CdZn₂O₃ (space group P3m1) (biaxially strained by +0.75% in the (101̄0) plane) was studied in PBEsol, where its V/N equals 13.2 Å^3/atom.
YSeI (space group Pmmn) (ε_biax = -3% in the (001) plane, all other strains zero) was studied in r2SCAN+D3(BJ), where its E(ε) − E(0) equals 20.40 meV per atom and its avg. in-plane stress (+ = tension) equals -3.313 GPa.
C₅H₁₂AlN (space group P2₁/c) was studied in r2SCAN+rVV10 shifted to the HSE06 gap, where its refractive index for 589 nm light polarised parallel to the a-axis equals 1.61, its real part of the refractive index for E ∥ b at 589 nm equals 1.63 and its refractive index along the c axis at 589 nm equals 1.63.
Within r2SCAN with HSE06 band edges, O vacancy in LaBiCu2O2Se2 (space group P4mm) (in the growth that favours it most) (remark: further charges may be stable) is found to have an E_form at the VBM (q = +2) of 0.89 eV and an E_form at the VBM (q = 0) of 2.15 eV.